| Crystal | Symmetry | System | Functional | Result |
|---|---|---|---|---|
| francium manganese hydride (Fr3MnH5) | I4/mcm | - | r2SCAN+rVV10 | density of states effective mass for electrons 5.9 mₑ; effective DOS N_c (T = 300 K) 3.6e+20 cm⁻³; energy distance to the next-lowest conduction band with the same spin orientation 0.00 eV; m_h* 0.68 mₑ; valence band DOS mass 0.65 mₑ; N_V (300 K) 1.3e+19 cm⁻³ |
| MgCd2S2Se | I-4m2 | +2.4% biaxial strain in the (001) plane, other dimensions held | r2SCAN+rVV10 | calculated band gap 1.7 eV |